With r²SCAN+rVV10, we obtain for a (010) slab of beta-gallium sesquiselenide a depth of the conduction band minimum below the vacuum level in semilocal DFT of 3.98 eV and a VBM depth below vacuum (semi-local functional) of 5.61 eV.